Simulation summary

Within PBEsol, Ca₃AlNSb₂ [Immm] is found to have a ΔHf of -0.9 eV atom⁻¹. Within r2SCAN-L, Hg₂Ge₂Sb₃P [C2] (remark: doubtful: it includes the strain energy of another functional's geometry) is found to have a ΔHf of 0.1 eV atom⁻¹. Within r2SCAN+SOC, SrAgSn [P6̄2m] is found to have a ΔHf of -0.5 eV atom⁻¹. Within r2SCAN, Y₃Co₂ [Cmmm] is found to have a ΔHf of -0.1 eV atom⁻¹. Within r2SCAN, Ti₃CrC [Cmcm] is found to have a ΔHf of -0.3 eV atom⁻¹. BaNiGe2 [R-3m] was studied in r2SCAN, where its ΔHf equals -0.5 eV atom⁻¹. Sr₂Au₉Al₃ [C2/c] was studied in r2SCAN, where its ΔHf equals -0.6 eV atom⁻¹. CsK₃Cu₂As₂ [Pm] was studied in r2SCAN+rVV10, where its ΔHf equals -0.4 eV atom⁻¹. Within r2SCAN, TmNi₄As₂ [P4₂/mnm] is found to have a ΔHf of -0.7 eV atom⁻¹. BiGaTe [Cm] was studied in r2SCAN+rVV10, where its ΔHf equals -0.2 eV atom⁻¹. Within r2SCAN, Ca₂Ni₃CuGe₄ [P4̄m2] is found to have a ΔHf of -0.5 eV atom⁻¹. Fe7Pt9 [I4/mmm] was studied in SevenNet-0 (machine-learned potential) (remark: not the ground state), where its ΔHf equals -0.2 eV atom⁻¹.